Computed values

| compound | symmetry | theory | result |
|---|---|---|---|
| cubic WO3 | - | DFT (PBE) | unit cell volume (Z = 1) 55.80 Å³ |
| K3SrNb2Mo2O12 | No. 43 | r2SCAN meta-GGA | unit cell volume 2005 Å³; number of formula units Z 8 |